compound	symmetry	method	result
tetragonal SnHfO4	I4_1/a	DFT-r2SCAN	unit cell volume (24 atoms) 271.6 Å³; volume per atom 11.32 Å³
KCr2OF5	P4/mmm	r2SCAN+U	volume of the conventional unit cell (9 atoms) 116.4 Å³